## SrCuCo2F8 (space group Cmmm), (010) surface, 7.2 Å film
PBEsol results
magnetic moment: 0.58 μB per atom

## BaLaSn2 (space group Cmcm)
r2SCAN results
magnetic moment: 0.00 μB per atom

## MnAmTeO6 (space group C2/c)
r2SCAN+U results
magnetic moment: 1.11 μB per atom

## Mo2Si5 (space group I4/mmm)
PBEsol results
magnetic moment: 0.00 μB per atom

## YBi₁₂O₂₀ (space group I23, no. 197)
r2SCAN results
magnetic moment: 0.00 μB per atom

## Mn5Ti4O18 (space group P-1)
r2SCAN results
magnetic moment: 0.00 μB per atom

## MgFe₂P₂ (space group I4/mmm, no. 139)
r2SCAN results
magnetic moment: 0.00 μB per atom

## K₂PaOsO₆ (space group Fm3̄m, no. 225)
r2SCAN results
magnetic moment: 0.00 μB per atom

## ScTlB (space group R3̄m, no. 166)
r2SCAN results
magnetic moment: 0.00 μB per atom

## AuCd (space group P2₁3, no. 198)
r2SCAN results
magnetic moment: 0.00 μB per atom

## LaRuIrSi₂ (space group I4̄m2, no. 119)
r2SCAN results
magnetic moment: 0.00 μB per atom

## Fe₂Sb₃Se (space group Pm, no. 6)
r2SCAN results
magnetic moment: 0.01 μB per atom

## K2TlWBr8 (space group P-1)
r2SCAN+U+rVV10 results
magnetic moment: 0.08 μB per atom

## SrVSiO₅ (space group C2/c, no. 15)
r2SCAN+U results
magnetic moment: 0.00 μB per atom

## Ge₅Si₃ (space group P4̄3m, no. 215)
r2SCAN results
magnetic moment: 0.00 μB per atom

## LaCuFeO4(O2) (space group P1)
r2SCAN+U results
magnetic moment: 0.00 μB per atom